Simulation summary

Within r²SCAN, NbSiO4 [I41/amd] is found to have a Pugh's ratio B/G of 2.51, a longitudinal wave velocity of 8.34 km s⁻¹, a transverse acoustic velocity of 4.25 km s⁻¹, an average sound velocity of 4.77 km s⁻¹, a θ_Debye of 645 K and a minimum lattice thermal conductivity of 1.9 W/m-K. Within r²SCAN, Ac2O2Se [P-3m1] is found to have a r.m.s. amplitude of thermal vibration of Ac along the c-axis at T = 298 K of 0.070 Å, a r.m.s. amplitude of thermal vibration of Ac transverse to the c-axis at T = 298 K of 0.071 Å, a r.m.s. amplitude of thermal vibration of O along the c-axis at T = 298 K of 0.085 Å, a r.m.s. amplitude of thermal vibration of O transverse to the c-axis at T = 298 K of 0.091 Å, a r.m.s. amplitude of thermal vibration of Se along the c-axis at T = 298 K of 0.079 Å and a r.m.s. amplitude of thermal vibration of Se transverse to the c-axis at T = 298 K of 0.088 Å. Within r2SCAN+rVV10, Rb₂PuCl₆ [P6₃mc] is found to have a Pu magnetic moment of 3.85 μB. Y5Pb3 [P63/mcm] was studied in r²SCAN, where its single-crystal elastic constant C11 equals 136 GPa, its single-crystal elastic constant C12 equals 42.8 GPa, its single-crystal elastic constant C13 equals 27.4 GPa, its single-crystal elastic constant C33 equals 103 GPa and its single-crystal elastic constant C44 equals 40.9 GPa. The N_B-N_B associate in hexagonal BN was studied in HSE06 (remark: the host may rearrange around N_B–N_B(-1); shallow levels aren't counted), where its most negative stable charge state equals -1 e. BaSb₂O₆ [P3̄1m] was studied in r²SCAN, where its bulk modulus B0 equals 96 GPa. CsTeSe₃ [P2₁/c] was studied in r2SCAN+rVV10, where its mean atomic volume equals 34 A^3/atom. Within r²SCAN, Ag₃PSe₄ [Pmn2₁] is found to have a lattice parameter along the a axis of 7.957 Å, a lattice constant b of 7.344 Å and a lattice parameter c of 6.675 Å. Within r2SCAN+rVV10, Co₂TaTe₆ [C2/m] is found to have a 3d-projected electron count per Co site in the occupied bands of 8.0, a band center ε_3d − EF of occupied Co states of -1.94 eV, a 5d-projected electron count per Ta site in the occupied bands of 4.1, a band center ε_5d − EF of occupied Ta states of -3.01 eV, a 5s-projected electron count per Te site in the occupied bands of 1.9 and a band center ε_5s − EF of occupied Te states of -11.64 eV. Within r2SCAN+rVV10, CrSbS₄ [C2/m] is found to have a magnetic moment of 0.0 μB/atom. Within phonons alone in PBEsol, at 300 K, Ba₂Bi₃ [Immm] is found to have an electron mean free path at room temperature of 3.8 nm. The lead 4f core state in PbICl [Pnma] (reference: lead, in space group 225) was studied in r²SCAN, where its BE relative to the VBM equals 137.01 eV, its ΔBE equals 0.11 eV, its initial-state core-level shift equals -1.09 eV and its relaxation contribution to the binding energy shift equals 1.20 eV.